Crystal & Symmetry & System & Theory & Remark & Result \\
\hline
rhombohedral ordered Mg0.5Hg0.5Se0.5S0.5 & R3m & Hg_i & the study of a defect (r²SCAN+rVV10, against HSE06's band edges) & - & formation energy of the defect with the Fermi level at mid-gap, under growth conditions that favour it 1.47 eV; ΔEf of the interstitial (EF at mid-gap, μ of the pure element) 1.47 eV \\
Zn3BeO4 & Pmn21 & Be on Zn's site, site 4b at 0.25 0.33 0.5, in the growth that favours it most & r²SCAN with HSE06 band edges & - & E_form (EF at midgap) 0.46 eV \\
(001) tetragonal Nb3ScO surface & P4/mmm & - & PBEsol & - & surface energy γ 1.43 J m⁻² \\
rhombohedral ordered In0.4Ga0.4Al0.2N & R3m & - & r2SCAN & - & lowest zone-centre optic mode frequency (negative when imaginary) 59.42 cm^-1 \\
tetragonal Sn2BeMgAs4 & I-4 & Al_Be & HSE06 & - & (1+/0) donor level above the valence band 1.26 eV; (1+/0) donor level below the conduction band 0.01 eV \\
orthorhombic Ag2PdLa3 & Cmmm & - & r2SCAN & - & shortest La–Pd distance 3.09 Å; shortest La–Ag distance 3.24 Å \\
monoclinic NpRh2Cs2S6 & C2/m & - & r²SCAN+rVV10 & - & crystal binding energy relative to isolated atoms 4.54 eV/atom; D_calc 5.43 g/cm^3; spin-orbit-corrected formation energy per atom -1.213 eV/atom \\
La2Au2Al & P4/mbm & - & PBEsol & without LO-TO splitting & maximum zone-center phonon frequency (no LO-TO splitting) 165 cm^-1 \\
BeO(0001)A (P63mc) on top of MoS2(0001) (P63/mmc) & - & - & r²SCAN+rVV10 & - & shortest nearest-neighbor distance across the interface 2.97 Å; interface dipole potential step ΔV 0.0731 eV \\
hexagonal AlPt3 & P-6m2 & - & PBEsol & - & phonon-limited in-plane resistivity ρab at 300 K 4.811 micro-ohm cm; c-axis resistivity due to electron-phonon scattering at 300 K 11.56 micro-ohm cm; λep 0.218; electron mean free path at 300 K 15.34 nm \\
monoclinic ordered Hg0.75Zn0.25Se0.25Te0.75 & Cm & - & Stillinger-Weber (force field) & without LO-TO splitting & maximum zone-center phonon frequency (no LO-TO splitting) 280 cm^-1 \\
(012) monoclinic NiSc2As surface & P21/m & spin-unpolarized & PBEsol & - & surface energy γ 1.22 J m⁻² \\